{"formula": "KLi2LaAs2", "sg": "C2/m", "xc": "GGA-PBEsol", "volume of the conventional unit cell (12 atoms) [Å³]": 288.6}
{"formula": "Cd₃AgRb₄F₁₂", "sg": "Im3̄m, No. 229", "xc": "r²SCAN", "unit cell volume [Å³]": 686.4, "number of atoms in the cell": 40, "volume per atom [Å³]": 17.16}
{"formula": "Sn₂LaKTe₂O₁₂", "sg": "P312, No. 149", "xc": "r²SCAN", "cell volume [Å³]": 272.3, "number of formula units Z": 1}
{"formula": "SrLaO₄", "sg": "Cm, No. 8", "xc": "r²SCAN", "unit-cell volume [Å³]": 199.0, "number of atoms in the cell": 12}
{"formula": "CoPb₂F₆", "sg": "Cmce, No. 64", "xc": "PBE+U", "volume of the unit cell [Å³]": 591.8, "number of atoms in the cell": 36}
{"formula": "Ni₃Pt₂Si₂", "sg": "C2/m, No. 12", "xc": "r2SCAN-L", "unit-cell volume (14 atoms) [Å³]": 176.0}
{"formula": "Al₉Ag₂Ca₃", "sg": "Immm, No. 71", "xc": "r²SCAN", "cell volume [Å³]": 560.6, "number of atoms in the cell": 28, "volume per atom [Å³]": 20.02}
{"formula": "CdZn₃Cu₂Ru₂", "sg": "Fmmm, No. 69", "xc": "GGA-PBEsol", "cell volume V [Å³]": 432.5, "number of formula units Z": 4}